Compound & Space group & System & Functional & Remark & Result \\
\hline
gallium sulfide GaS & R-3m & nanosheet, 1 monolayer & PBE+D3(BJ) & - & energy of cleavage 0.3 J/m^2 \\
LiH2N & P-421m & - & PBE+D3 & doubtful: it includes the strain energy of another functional's geometry & relative total energy (I-4 phase taken as zero) 10.56 meV per atom \\
MoGeSi & P4/nmm & - & DFT-r2SCAN & - & volume 14 Å³/atom \\
PtIrF8 & P-1 & - & DFT-r2SCAN & - & density 7.10 g/cc; energy above the convex hull of competing phases 60 meV per atom; cohesive energy 3.43 eV per atom \\
vanadium ruthenium nitride V2RuN & P63/mmc & - & DFT-r2SCAN & - & formation energy from the elements -0.8 eV per atom \\
K3B6O10Br & R3m & - & DFT-r2SCAN & - & formation energy from the elements -2.5 eV per atom \\
MgTe3 & Im-3m & - & DFT-r2SCAN & - & volume 30 Å³/atom \\
lanthanum vanadium germanide LaVGe3 & P63/mmc & - & DFT-r2SCAN & - & volume 20 Å³/atom \\